First-principles data

At the r2SCAN + SOC level, n-type carriers in cinnabar-type HgTe (remark: The undoped crystal's own electrons and holes change the coefficient by 10 μV/K or more up to 10¹⁹ per cm³ at 900 K, and the second set's often at heavier doping and lower temperature too. Those values hang on the gap, and on giving electrons and holes the same relaxation time. r2SCAN usually makes a gap too narrow. HSE06 gives these bands a gap of 0.89 eV) shows an absolute Seebeck coefficient S(T = 900 K) at doping level N = 1e+18 cm⁻³ of -362 μV/K, an absolute Seebeck coefficient S(T = 900 K) at doping level N = 1e+19 cm⁻³ of -424 μV/K, an absolute Seebeck coefficient S(T = 900 K) at doping level N = 1e+20 cm⁻³ of -253 μV/K and an absolute Seebeck coefficient S(T = 900 K) at doping level N = 1e+21 cm⁻³ of -105 μV/K.
According to r2SCAN + SOC, n-type carriers in Sb4Se3 (No. 166) (remark: The undoped crystal's own electrons and holes change the coefficient by 10 μV/K or more up to 10¹⁹ per cm³ at 300 K, up to 10²⁰ at 600 K and up to 10²⁰ at 900 K, and the second set's often at heavier doping and lower temperature too. Those values, of which some even have their sign reversed, hang on the gap, and on giving electrons and holes the same relaxation time. r2SCAN usually makes a gap too narrow. HSE06 gives these bands a gap of 0.04 eV) has an absolute Seebeck coefficient S(T = 900 K) at doping level N = 1e+19 cm⁻³ of -15 μV/K, an absolute Seebeck coefficient S(T = 900 K) at doping level N = 1e+20 cm⁻³ of -114 μV/K and an absolute Seebeck coefficient S(T = 900 K) at doping level N = 1e+21 cm⁻³ of -85 μV/K.
According to HSE06 + SOC, positive charge carriers (holes) in BaAlGeF (No. 129) has an absolute Seebeck coefficient S(T = 900 K) at doping level N = 1e+18 cm⁻³ of 39 μV/K, an absolute Seebeck coefficient S(T = 900 K) at doping level N = 1e+19 cm⁻³ of 40 μV/K, an absolute Seebeck coefficient S(T = 900 K) at doping level N = 1e+20 cm⁻³ of 46 μV/K and an absolute Seebeck coefficient S(T = 900 K) at doping level N = 1e+21 cm⁻³ of 44 μV/K.
According to r2SCAN + SOC, n-type carriers in CuSe2Cl (No. 14) (remark: The undoped crystal's own electrons and holes change the coefficient by 10 μV/K or more up to 10¹⁸ per cm³ at 600 K and up to 10¹⁹ at 900 K, and the second set's often at heavier doping and lower temperature too. Those values hang on the gap, and on giving electrons and holes the same relaxation time. r2SCAN usually makes a gap too narrow) has an absolute Seebeck coefficient S(T = 900 K) at doping level N = 1e+18 cm⁻³ of -232 μV/K, an absolute Seebeck coefficient S(T = 900 K) at doping level N = 1e+19 cm⁻³ of -364 μV/K, an absolute Seebeck coefficient S(T = 900 K) at doping level N = 1e+20 cm⁻³ of -269 μV/K and an absolute Seebeck coefficient S(T = 900 K) at doping level N = 1e+21 cm⁻³ of -116 μV/K.
At the r2SCAN + SOC level, electrons in C10H10LiNO3 (C2) shows an absolute Seebeck coefficient S(T = 900 K) at doping level N = 1e+18 cm⁻³ of -769 μV/K, an absolute Seebeck coefficient S(T = 900 K) at doping level N = 1e+19 cm⁻³ of -570 μV/K, an absolute Seebeck coefficient S(T = 900 K) at doping level N = 1e+20 cm⁻³ of -371 μV/K and an absolute Seebeck coefficient S(T = 900 K) at doping level N = 1e+21 cm⁻³ of -164 μV/K.
At the r2SCAN + SOC level, positive charge carriers (holes) in Ba2LuBiO6 (No. 148) shows an absolute Seebeck coefficient S(T = 900 K) at doping level N = 1e+18 cm⁻³ of 838 μV/K, an absolute Seebeck coefficient S(T = 900 K) at doping level N = 1e+19 cm⁻³ of 640 μV/K, an absolute Seebeck coefficient S(T = 900 K) at doping level N = 1e+20 cm⁻³ of 442 μV/K and an absolute Seebeck coefficient S(T = 900 K) at doping level N = 1e+21 cm⁻³ of 243 μV/K.
At the r2SCAN + SOC level, positive charge carriers (holes) in NbO2 (No. 88) (remark: The undoped crystal's own electrons and holes change the coefficient by 10 μV/K or more up to 10¹⁹ per cm³ at 600 K and up to 10²⁰ at 900 K, and the second set's often at heavier doping and lower temperature too. Those values, of which some even have their sign reversed, hang on the gap, and on giving electrons and holes the same relaxation time. r2SCAN usually makes a gap too narrow. HSE06 gives these bands a gap of 1.27 eV) shows an absolute Seebeck coefficient S(T = 900 K) at doping level N = 1e+18 cm⁻³ of -280 μV/K, an absolute Seebeck coefficient S(T = 900 K) at doping level N = 1e+19 cm⁻³ of -254 μV/K, an absolute Seebeck coefficient S(T = 900 K) at doping level N = 1e+20 cm⁻³ of 110 μV/K and an absolute Seebeck coefficient S(T = 900 K) at doping level N = 1e+21 cm⁻³ of 238 μV/K.
According to HSE06 + SOC, n-type carriers in rock-salt NaCl (No. 225) has an absolute Seebeck coefficient S(T = 900 K) at doping level N = 1e+18 cm⁻³ of -518 μV/K, an absolute Seebeck coefficient S(T = 900 K) at doping level N = 1e+19 cm⁻³ of -322 μV/K and an absolute Seebeck coefficient S(T = 900 K) at doping level N = 1e+20 cm⁻³ of -143 μV/K.